Simulation summary

crystal & space group & method & result & experiment \\
\hline
V5CAs3 & P6_3/mcm & r²SCAN & energy above the hull (EAH) 134 meV/atom; cohesive energy 4.91 eV/atom; total density of states (TDOS) at EF 0.59 per eV per atom; γ_band 12.51 mJ/(mol K²); density 7.10 g/cm³ & - \\
4H-stannic selenide (SnSe2) & - & r2SCAN+rVV10 & vibrational entropy S_vib at T = 50 K 15.6 J/(mol K); vibrational entropy S_vib at T = 100 K 43.8 J/(mol K); vibrational entropy S_vib at T = 200 K 86.7 J/(mol K); vibrational entropy S_vib at T = 298 K 114.9 J/(mol K); vibrational entropy S_vib at T = 600 K 165.9 J/(mol K); vibrational entropy S_vib at T = 1000 K 204.0 J/(mol K) & SnSe2 (P-3m1): standard entropy = 28.45 cal/(mol K) (298 K, derived from dissociation pressure at 360-600 C, dew-point vapour pressure) \\